r²SCAN gives YMoAlC [Amm2] a conventional cell volume of 779.5 Å³, a number of formula units Z of 12 and a volume per atom of 16.24 Å³.
EAM (force field) predicts that Ti₃MoAl₂ [P3̄m1] has a unit cell volume (Z = 1) of 106.1 Å³.
r2SCAN+U gives K₂AgNiCl₆ [I4/m] a cell volume V (20 atoms) of 484.2 Å³.
revTPSS predicts that Mg₂Al [Pnma] has a volume of the conventional unit cell (12 atoms) of 245.3 Å³.
r²SCAN gives CsNbMoO₆ [P4₁] a unit cell volume (Z = 4) of 574.9 Å³.
r²SCAN predicts that Zr₅Ge₂Sb₂ [Cmce] has a cell volume V (Z = 4) of 770.4 Å³ and a volume per atom of 21.40 Å³.
PET-OMat-S (machine-learned potential) predicts that La₂AuNi₂ [Immm] has a unit cell volume of 212.9 Å³ and a number of formula units Z of 2.
PBE predicts that ordered Ge₀.₃₁₂₅Si₀.₆₈₇₅ [Pm] has a unit cell volume (16 atoms) of 342.7 Å³.